{"compound": "PrRe4Si2", "space_group": "Cmmm", "system": "(110) surface, ending in Si over Re", "method": "r2SCAN meta-GGA", "outward relaxation of surface Si atoms relative to the slab center [Å]": 0.06}
{"compound": "B2 C1 Rh2 Y1", "space_group": "I4/mmm, no. 139", "system": "(101)-oriented surface, top layer a half layer of Y, then Rh", "method": "r2SCAN meta-GGA", "outward relaxation of surface Y atoms relative to the slab center [Å]": -0.44}
{"compound": "Ag1 Ca3 Ni1", "space_group": "P2₁/m, no. 11", "system": "(100)-oriented surface, top layer Ag, then Ca", "method": "r2SCAN meta-GGA", "outward relaxation of surface Ag atoms relative to the slab center [Å]": -0.62}
{"compound": "Cu1 Si4 Zr4", "space_group": "C2/m, no. 12", "system": "(001)-oriented surface, top layer a half layer of Cu, then ZrSi", "method": "r2SCAN meta-GGA", "outward relaxation of surface Cu atoms relative to the slab center [Å]": -0.44}
{"compound": "C15 YNi₂", "system": "(111)-oriented surface, top layer a half layer of Ni, then Y", "method": "r2SCAN meta-GGA", "outward relaxation of surface Ni atoms relative to the slab center [Å]": -0.27}
{"compound": "Co3Si", "space_group": "P63/mmc", "system": "(0001) surface, ending in Co3Si over Co3Si", "method": "r2SCAN meta-GGA", "outward relaxation of surface Co atoms relative to the slab center [Å]": -0.01, "outward relaxation of surface Si atoms relative to the slab center [Å]": 0.11}
{"compound": "AlSb", "space_group": "F-43m", "system": "(110) surface, ending in AlSb over AlSb", "method": "r2SCAN+rVV10", "outward relaxation of surface Al atoms relative to the slab center [Å]": -0.53, "outward relaxation of surface Sb atoms relative to the slab center [Å]": 0.26}
{"compound": "Cs1 Sm1 Te3 Zn1", "space_group": "Cmcm, no. 63", "system": "(001)-oriented surface, top layer a half layer of CsZnTe, then Te", "method": "r2SCAN+rVV10", "outward relaxation of surface Zn atoms relative to the slab center [Å]": -0.41, "outward relaxation of surface Cs atoms relative to the slab center [Å]": -0.48, "outward relaxation of surface Te atoms relative to the slab center [Å]": 0.22}
{"compound": "CsNaMoO₄·2H₂O", "space_group": "P2₁2₁2₁, no. 19", "system": "(010)-oriented surface, top layer a half layer of O, then H, a half layer of O and MoOH", "method": "r2SCAN meta-GGA", "outward relaxation of surface O atoms relative to the slab center [Å]": -0.16}
{"compound": "chalcopyrite GaAs₀.₅P₀.₅", "system": "(001)-oriented surface, top layer a half layer of Ga, then AsP", "method": "r2SCAN meta-GGA", "outward relaxation of surface Ga atoms relative to the slab center [Å]": -1.10}
{"compound": "La4 Ni2 Zn3", "space_group": "P2/m, no. 10", "system": "(101̄)-oriented surface, top layer Ni, then La", "method": "r2SCAN meta-GGA", "outward relaxation of surface Ni atoms relative to the slab center [Å]": -2.05}
{"compound": "Ba1 F4 Mo1 O1", "space_group": "Pbcm, no. 57", "system": "(010)-oriented surface, top layer 3 F, then Ba", "method": "r2SCAN+U", "outward relaxation of surface F atoms relative to the slab center [Å]": -0.04}
{"compound": "double perovskite Sr₂NiUO₆", "system": "(010)-oriented surface, top layer a half layer of O, then a half layer of O and Sr", "method": "r2SCAN+U", "outward relaxation of surface O atoms relative to the slab center [Å]": -0.21}
{"compound": "CsBeAsO4", "space_group": "Pna21", "system": "(010) surface, ending in O over Cs, O and Be", "method": "r2SCAN meta-GGA", "outward relaxation of surface O atoms relative to the slab center [Å]": -0.17}
{"compound": "Ga2 Pd1 Sc1", "space_group": "Cmcm, no. 63", "system": "(010)-oriented surface, top layer Sc, then 2 Ga", "method": "r2SCAN meta-GGA", "outward relaxation of surface Sc atoms relative to the slab center [Å]": -0.21}
{"compound": "Ca2 O8 Pt3", "space_group": "R3̄m, no. 166", "system": "(202̄5)-oriented surface, top layer Ca, then O", "method": "r2SCAN meta-GGA", "outward relaxation of surface Ca atoms relative to the slab center [Å]": -0.33}